First-principles data

DFT (PBEsol) run on ScZr4N5 (space group I4/m) finished: conventional cell volume = 233.0 Å³, number of atoms in the cell = 20
r²SCAN+rVV10 run on Nb2SSeTe2 (space group P3m1) finished: conventional cell volume = 143.7 Å³, number of formula units Z = 1